compound, symmetry, case, theory, remark, self-trapping energy [eV]
triclinic RbSb₂Po₄, #2, small hole polaron, r²SCAN+rVV10, no self-trapped carrier was found, 0.00